First-principles data

At the r²SCAN level, ordered RuPSe₀.₅S₀.₅ in Pc (periodic 2/2 multilayer) shows a volume of 16 Å^3/atom.